Calculated properties

lithium zirconium iodide Li$_2$ZrI$_6$ (space group R$\bar{3}$, #148)
functional: DFT-LDA
energy of formation: -1.57 eV/atom

Nb$_8$Ag intermetallic (space group I4/mmm, #139)
functional: PET-OMat-S (machine-learned potential)
lowest optical phonon at the zone centre (negative if imaginary): 98.83 cm⁻¹